First-principles data

amorphous aluminum silicon boron oxide (Si/(Al+Si+B) = 0.29, B/(Al+Si+B) = 0.18) was studied in r²SCAN+rVV10 (remark: a learned potential made the glass), where its density equals 2.585 g/cc, its elastic modulus equals 89.214 GPa, its cation coordination number (mean) equals 4.061, its bond length (mean) equals 1.690 angstrom and its E_form equals -2.973 eV per atom. Y6SnGe2Te3 [C2/m, #12] was studied in r²SCAN+rVV10, where its closest Y–Ge contact distance equals 2.89 angstrom, its closest Y–Sn contact distance equals 3.01 angstrom and its closest Y–Te contact distance equals 3.09 angstrom. Ba3NiRu2O9 [P-3m1, #164] was studied in r²SCAN, where its site-averaged Ni spin moment (incl. induced contributions) equals 1.91 μB and its site-averaged Ru spin moment (incl. induced contributions) equals 2.77 μB. Ca2Pd3CuSn4 [P-4m2] was studied in r²SCAN, where its bandgap calculated with spin–orbit coupling (SOC) equals 0.00 eV.